{"formula": "Y2Au3Al4Ge", "sg": "P-4m2, #115", "xc": "r²SCAN", "electrons per atom (filled shells, Ge 4s)": 1.3, "band centre from the Fermi level (filled shells, Ge 4s) [eV]": -9.00, "electrons per atom (filled shells, Ge 4p)": 3.0, "band centre from the Fermi level (filled shells, Ge 4p) [eV]": -4.04}
{"formula": "Ba2RhPt3Sn4", "sg": "P-4m2, #115", "xc": "r²SCAN", "electrons per atom (filled shells, Ba 5p)": 6.0, "band centre from the Fermi level (filled shells, Ba 5p) [eV]": -13.40, "electrons per atom (filled shells, Rh 4d)": 8.6, "band centre from the Fermi level (filled shells, Rh 4d) [eV]": -2.07, "electrons per atom (filled shells, Pt 5d)": 9.1, "band centre from the Fermi level (filled shells, Pt 5d) [eV]": -3.32}
{"formula": "RbTl2TaCl8", "sg": "P2/m, #10", "xc": "r2SCAN+rVV10", "electrons per atom (filled shells, Cl 3p)": 5.4, "band centre from the valence band top (filled shells, Cl 3p) [eV]": -2.60}
{"formula": "Y2ScGa", "sg": "P4/mmm, #123", "xc": "r²SCAN", "electrons per atom (filled shells, Ga 4p)": 2.3, "band centre from the Fermi level (filled shells, Ga 4p) [eV]": -1.82}
{"formula": "V2Pd4Au3", "sg": "C2/m, #12", "xc": "r²SCAN", "electrons per atom (filled shells, V 3d)": 3.8, "band centre from the Fermi level (filled shells, V 3d) [eV]": -1.55, "electrons per atom (filled shells, Pd 4d)": 9.3, "band centre from the Fermi level (filled shells, Pd 4d) [eV]": -2.83, "electrons per atom (filled shells, Au 5d)": 9.7, "band centre from the Fermi level (filled shells, Au 5d) [eV]": -4.65}
{"formula": "C14H13IN2PdS", "sg": "P-1, #2", "xc": "r2SCAN+rVV10", "electrons per atom (filled shells, C 2p)": 2.8, "band centre from the valence band top (filled shells, C 2p) [eV]": -4.91, "electrons per atom (filled shells, S 3p)": 3.8, "band centre from the valence band top (filled shells, S 3p) [eV]": -3.73, "electrons per atom (filled shells, I 5p)": 5.5, "band centre from the valence band top (filled shells, I 5p) [eV]": -1.07}
{"formula": "Am2OI3", "sg": "C2/m, #12", "xc": "r2SCAN+rVV10", "electrons per atom (filled shells, I 5p)": 5.1, "band centre from the Fermi level (filled shells, I 5p) [eV]": -2.99}
{"formula": "Mg10Si3O14F4", "sg": "Pnnm", "xc": "r²SCAN", "electrons per atom (filled shells, Si 3p)": 0.9, "band centre from the valence band top (filled shells, Si 3p) [eV]": -4.08, "electrons per atom (filled shells, O 2p)": 5.4, "band centre from the valence band top (filled shells, O 2p) [eV]": -2.34, "electrons per atom (filled shells, F 2p)": 5.8, "band centre from the valence band top (filled shells, F 2p) [eV]": -4.35}
{"formula": "C20H20F6O4PS8", "sg": "P-1, #2", "xc": "r2SCAN+rVV10", "electrons per atom (filled shells, C 2p)": 2.6, "band centre from the Fermi level (filled shells, C 2p) [eV]": -6.86, "electrons per atom (filled shells, H 1s)": 0.6, "band centre from the Fermi level (filled shells, H 1s) [eV]": -6.86, "electrons per atom (filled shells, P 3p)": 0.8, "band centre from the Fermi level (filled shells, P 3p) [eV]": -9.94}
{"formula": "Ba6PtTi5O18", "sg": "P3m1, #156", "xc": "r²SCAN", "electrons per atom (filled shells, Ba 5p)": 5.9, "band centre from the valence band top (filled shells, Ba 5p) [eV]": -10.86, "electrons per atom (filled shells, Pt 5d)": 7.6, "band centre from the valence band top (filled shells, Pt 5d) [eV]": -3.75, "electrons per atom (filled shells, Ti 3d)": 2.0, "band centre from the valence band top (filled shells, Ti 3d) [eV]": -3.42}
{"formula": "Sr8La", "sg": "I4/mmm", "xc": "r²SCAN", "electrons per atom (filled shells, La 5d)": 2.8, "band centre from the Fermi level (filled shells, La 5d) [eV]": -0.64, "electrons per atom (filled shells, La 4f)": 0.032}
{"formula": "BaSr2RuO5", "sg": "Immm, #71", "xc": "r²SCAN", "electrons per atom (filled shells, Ba 5p)": 5.9, "band centre from the Fermi level (filled shells, Ba 5p) [eV]": -13.01, "electrons per atom (filled shells, Ru 4d)": 5.9, "band centre from the Fermi level (filled shells, Ru 4d) [eV]": -4.03, "electrons per atom (filled shells, O 2p)": 5.1, "band centre from the Fermi level (filled shells, O 2p) [eV]": -3.79}